Simulation summary

r²SCAN with spin–orbit coupling gives AlTi₂Te₄ (C2/m, No. 12) an orbital moments (spins along b, Ti) of -0.010 μB and an orbital moments (spins along [0.07 0 1], Ti) of -0.006 μB. PBE0 predicts that InAl₂Sb₃ (Imm2, No. 44) has a calculated smallest direct gap of 2.136 eV.